Computed values

HSE predicts that Ca5SrS6 in C2/m has a cell volume V (Z = 2) of 574.2 Å³.
PET-OMAD-S (machine-learned potential) gives MgCuRhSc in F-43m a volume of the unit cell (16 atoms) of 248.5 Å³.
vdW-DF predicts that LaCaNaBr6 in P3 has a volume of the conventional unit cell of 266.4 Å³ and a number of formula units Z of 1.
r²SCAN predicts that Ti6AuC4 in Cmcm has a volume of the conventional unit cell of 535.9 Å³ and a number of atoms in the cell of 44.